DFT results

Ca₄Pb₄FeAl₃V₄O₂₄ (P4̄3m) by DFT-HSE06 → net magnetization 0.00 Bohr magnetons per atom